Computed values

Task: estimate the HSE result for tetragonal K2NaIrO4 (I-4).
Answer: computed energy band gap 1.4 eV

Q: What does r²SCAN give for monoclinic Sr2SeS2 (C2/m) (in the Ba2SeS2 lattice)?
A: The mean nearest-neighbour distance is 2.849 Å and the mean distance d_avg of the 9 nearest atoms from the Sr site is 3.381 Å.

Task: estimate the r2SCAN+rVV10 with HSE06 band edges result for cubic indium phosphide (110) grown on cubic carbon(110).
Answer: VBM of InP relative to C -0.229 eV and CBM of InP relative to C -4.15 eV

Task: estimate the CCSD(T) embedded in RPA+ result for interstitial silicon (Si_i) diffusion in zinc-blende BN (doubly positive) (remark: this method missed its lab check).
Answer: 3D migration barrier 4.53 eV

Task: estimate the r²SCAN result for the (100) surface of tetragonal LaRu2GeP (I4mm) (4.1 Å thick).
Answer: mean nearest-neighbour distance 2.410 Å, film thickness t from the outermost nuclear positions 3.149 Å and shortest interatomic distance d_min 2.274 Å

Q: What does r²SCAN give for tetragonal Sc4AsSe3 (I4/mmm)?
A: The ρλ along the worst axis is 38.6 ×10⁻¹⁶ Ω m².

Q: What does LDA give for monoclinic AlIn2GaTe2SeS (Cm)?
A: The ΔHf is -0.5 eV per atom.

Task: estimate the r²SCAN result for cubic CaIrP (P213).
Answer: average Bader volume of Ca 13.7 Å³, average Bader volume of Ir 26.3 Å³ and average Bader volume of P 19.0 Å³